Computed values

compound; symmetry; system; theory; remark; result
In4S3; Pnnm; -; r²SCAN with spin–orbit coupling; The undoped crystal's own electrons and holes change the coefficient by 10 μV/K or more up to 10¹⁸ per cm³ at 900 K, and the second set's often at heavier doping and lower temperature too. Those values hang on the gap, and on giving electrons and holes the same relaxation time. r2SCAN usually makes a gap too narrow. HSE06 gives these bands a gap of 1.03 eV; "S_undoped(600 K) -199 μV K⁻¹; S_undoped(900 K) -235 μV K⁻¹"
Rb2C3O3N3H; Cmcm; -; r2SCAN; -; "DOS effective mass md* of the conduction band 7.2 m₀; effective conduction band density of states (300 K) 4.9e+20 cm^-3; energy difference between the first and second conduction bands 0.05 eV; hole eff. mass 9.4 m₀; valence-band density-of-states effective mass 13 m₀; Nv at 300 K 1.1e+21 cm^-3"
Mg2AlTaN4; Pmn21; -; r2SCAN; -; calculated SOC-corrected minimum direct gap 4.01 eV
TaNi3; Pmmn; -; r2SCAN; -; "Fermi-level DOS projected onto Ta 5d orbitals (per eV per Ta atom) 0.54; Fermi-level DOS projected onto Ni 3d orbitals (per eV per Ni atom) 0.48"
Sc10Sn3Te3; P-62m; -; r2SCAN; -; "Sc–Sn nearest-neighbor distance 2.87 Å; Sc–Te nearest-neighbor distance 2.87 Å; smallest scandium–scandium separation d_min 2.96 Å"
CsYCdSe3; Cmcm; -; r²SCAN+rVV10; -; "Cs phonon band center 55 cm⁻¹; Y phonon band center 132 cm⁻¹; Cd phonon band center 110 cm⁻¹; Se phonon band center 133 cm⁻¹"
SrInSn4; Cmmm; -; PBEsol; -; formation energy -0.21 eV per atom
CuCdGaS3; Cm; -; r2SCAN; -; Ga-site bond length averaged over the 4 nearest neighbours 2.311 Å
Ti4CuGa; I422; -; TPSS; -; density of states N(E) averaged over approximately EF ± 0.2 eV 1.338 states/eV per atom
Ni14CuGe; Amm2; -; r2SCAN; -; "mean Bader basin volume V_Bader of Ni 10.6 Å3; mean Bader basin volume V_Bader of Cu 10.4 Å3; mean Bader basin volume V_Bader of Ge 12.3 Å3"
beta-Ga2O3; C2/m; Hf on Ga's site next to S on O's site; HSE06; -; "metastable transition level ε(4+/3+) measured from the VBM 0.32 eV; metastable transition level ε(4+/3+) measured down from the CBM 3.86 eV; metastable transition level ε(3+/2+) measured from the VBM 1.84 eV; metastable transition level ε(3+/2+) measured down from the CBM 2.34 eV; metastable transition level ε(2+/1+) measured from the VBM 0.75 eV; metastable transition level ε(2+/1+) measured down from the CBM 3.44 eV"
Ge7C; Pm; -; optB88-vdW; -; density of states N(E) averaged over approximately EF ± 0.2 eV 0.127 states/eV per atom